Formula  Symmetry  Theory  Result
tetragonal La$_9$In$_2$Al intermetallic  P4/mmm, no. 123  r2SCAN  shortest La–Al distance 3.52 angstrom; closest La–La contact distance 3.52 angstrom; shortest La–In distance 3.57 angstrom
Tl3CdNp2O9  P-3m1  r²SCAN+U  shortest Np–O distance 2.00 angstrom; shortest Cd–O distance 2.28 angstrom; shortest Tl–O distance 2.94 angstrom
double perovskite Nd$_2$CoMnO$_6$  -  r²SCAN+U  shortest Mn–O distance 1.91 angstrom; shortest Co–O distance 2.05 angstrom; shortest Nd–O distance 2.37 angstrom
tetragonal Ti$_2$MnAg intermetallic  P4/mmm, no. 123  r2SCAN  shortest Ti–Mn distance 2.53 angstrom; shortest Ti–Ag distance 2.92 angstrom
rhombohedral potassium calcium cerium sulfide K$_4$CaCe$_3$S$_8$  R$\bar{3}$m, no. 166  r²SCAN+rVV10  shortest Ce–S distance 2.81 angstrom; shortest Ca–S distance 2.86 angstrom; shortest K–S distance 3.17 angstrom
Fr2NaAlSb2  Ibam, no. 72  r²SCAN+rVV10  shortest Al–Sb distance 2.75 angstrom; shortest Na–Sb distance 3.17 angstrom; shortest Fr–Sb distance 3.82 angstrom
Ni5CoS8  F-43m  r2SCAN  shortest Co–S distance 2.18 angstrom; shortest Ni–S distance 2.18 angstrom
SrNiZn3  Cmcm  r2SCAN  shortest Ni–Zn distance 2.43 angstrom; shortest Sr–Zn distance 3.14 angstrom